First-principles data

r2SCAN predicts that CsPtSn2 [Cmcm] has a g(EF) of 0.43 per eV per atom. HSE06 with spin–orbit coupling gives the Zn0.375Hg0.625Te–MgTe heterointerface, (001) orientation, at the in-plane lattice constant of MgTe a CBM of MgTe relative to Zn0.375Hg0.625Te of 1.626 eV, a VBM of Zn0.375Hg0.625Te relative to MgTe of 1.028 eV, a computed bandgap of Zn0.375Hg0.625Te of 0.349 eV and a computed bandgap of MgTe of 3.003 eV. r2SCAN predicts that Hf2V3Ga [R-3m] has a Hf 5d orbital occupancy per atom of 3.0, a barycentre of the filled part of the Hf 5d band referenced to the Fermi energy of -1.56 eV, a V 3d orbital occupancy per atom of 3.9, a barycentre of the filled part of the V 3d band referenced to the Fermi energy of -1.34 eV, a Ga 4s orbital occupancy per atom of 1.2 and a barycentre of the filled part of the Ga 4s band referenced to the Fermi energy of -7.18 eV. r2SCAN+rVV10 gives amorphous Te-Si-Ga (29 at.% Si and 8 at.% Ga, balance Te) (remark: a learned potential made the glass; this method failed its lab check; its conductivities tend to be low) a 600 K thermal conductivity by the Allen-Feldman (AF) method of 0.122 W/mK. r2SCAN gives Cu4Au5 intermetallic [I4/mmm] an elastic stiffness constant C11 of 182 GPa, an elastic stiffness constant C12 of 143 GPa, an elastic stiffness constant C13 of 148 GPa, an elastic stiffness constant C33 of 167 GPa, an elastic stiffness constant C44 of 54.0 GPa and an elastic stiffness constant C66 of 28.9 GPa. r2SCAN+U gives copper titanium oxide (Cu2Ti3O7) [P-1] an E_f of -2.57 eV/atom. r2SCAN+U+rVV10 predicts that lead manganese oxide (PbMnO3) [R-3c] has a ρ of 9.00 g/cm3 and an electronic DOS g(EF) of 0.306 per eV per atom. r2SCAN predicts that Zr6WRh5 intermetallic [Immm] has a reflectivity at 450 nm of 48 %, a reflectivity at 550 nm of 52 %, a reflectivity at 633 nm of 57 % and a reflectivity at 650 nm of 57 %. r2SCAN gives La4Ni3Sn8 [Pmm2] a ⟨V_Bader⟩(La) of 24.0 Å3, a ⟨V_Bader⟩(Ni) of 16.7 Å3 and a ⟨V_Bader⟩(Sn) of 28.4 Å3. r2SCAN predicts that the (103) facet of CN2Zr6 [P4_2/mnm] has a surface energy of 2.33 J m-2. TASK predicts that MoSSe3V [P3m1] (at the lattice parameters of TaMoSSe3) (remark: doubtful: so small a gap may close between the k-points) has a computed Eg of 0.02 eV. r2SCAN predicts that scandium bismuth selenide (Sc3BiSe2) [Immm] has a N(E) within ~0.4 eV of EF of 0.573 states/eV per atom.